r²SCAN, with a core hole gives ZnH₄C₄O₄ in C2, no. 5 a mean E_B(C 1s) with the core hole included of 284.57 eV and a range of C 1s core-level binding energies across sites of 3.58 eV.